HgInTeI (P3m1, No. 156), -0.8% (0001) biaxial strain by HSE06+D3 => out-of-plane strain normal to (0001) 0.714 %
2H-WS2 (P63/mmc), -0.75% biaxial strain in the (0001) plane by r2SCAN+D3(BJ) => out-of-plane strain normal to (0001) 0.276 %
Pb2Y2ZnW2O12 (R-3, No. 148), +0.5% (0001) biaxial strain by r2SCAN meta-GGA => out-of-plane strain normal to (0001) -0.447 %
MgHg6Se5Te2 (R3m, No. 160), -0.8% (0001) biaxial strain by r2SCAN meta-GGA => out-of-plane strain normal to (0001) 0.709 %
kotulskite (palladium monotelluride), +0.5% (0001) biaxial strain by r2SCAN meta-GGA => out-of-plane strain normal to (0001) -0.515 %
Mn2Ge (P63/mmc), -1% biaxial strain in the (0001) plane by r2SCAN meta-GGA => out-of-plane strain normal to (0001) 0.223 %
low-pressure magnesium boron nitride, -0.75% (0001) biaxial strain by HSE06 hybrid DFT => out-of-plane strain normal to (0001) 0.359 %